Crystal; Space group; Method; Resistivity times mean free path along worst axis [×10⁻¹⁶ Ω m²]
VMo6; R-3m; r²SCAN; 8.13
MgFe2Al9; P6/mmm; r²SCAN; 38.9
Ta2Ru5GaB2; P4/mbm; r²SCAN; 49.6
Y2Ni2Sn3; Cmcm; r²SCAN; 33.6